Crystal  Symmetry  System  Theory  Remark  Result
YZnAsO  R-3m  -  MACE-MPA-0 (machine-learned potential)  -  elastic stiffness c44 41.81 GPa; Voigt-Reuss-Hill Poisson ratio ν_VRH 0.288; longitudinal sound velocity vl (polycrystalline) 5.078 km s⁻¹; polycrystalline shear wave velocity 2.769 km s⁻¹; θD from elastic constants 351.2 K
Nb13Pd3 (10-10) surface  R-3m  -  DFT (r2SCAN)  -  surface energy γ 2.47 J m⁻²
Ni5Ga2Al  Cmmm  -  DFT (r2SCAN)  -  density of electronic states at εF 0.46 per eV per atom
Sc4HfTaCo6  I4/mmm  -  DFT-PBEsol  -  DOS within ~0.4 eV of EF 0.741 states/eV per atom; degree of spin polarisation around EF 8.35 %; polycrystalline shear modulus in the Voigt-Reuss-Hill approximation 61.99 GPa; Hill Young's modulus EH 161.9 GPa; elastic stiffness c11 231.8 GPa; elastic stiffness c12 106.4 GPa
Y3Ag2Al (10-10) surface  P-3m1  d_slab = 4.4 Å  TM  doubtful: it includes the strain energy of another functional's geometry  surface energy γ 1.36 J m⁻²
Li2SrAg2Sb2  R-3m  -  hybrid DFT (HSE06)  -  calculated band gap with SOC 0.00 eV
CaLaFe2O6  Pmn2_1  -  r2SCAN+U  -  plasma frequency 2.51 eV; square root of the mean-square Fermi velocity 4.78 ×10⁵ m/s; resistivity–mean free path product (ρλ) 39.0 ×10⁻¹⁶ Ω m²; smallest principal plasma frequency 2.44 eV; plasma frequency along the direction where it is highest 2.60 eV; electrical resistivity times electron mean free path (ρ·λ) for transport along the best axis 36.7 ×10⁻¹⁶ Ω m²
Pt6SbAsTe2  R3m  -  DFT (r2SCAN)  -  volume per atom 20.6 Å3/atom